LaNi2SbN (space group Cmcm)
functional: PBEsol
unit cell volume: 317.4 Å³
number of formula units Z: 4

CoMoS2Se2 (space group Cm)
functional: rev-vdW-DF2
unit cell volume: 217.8 Å³
number of formula units Z: 2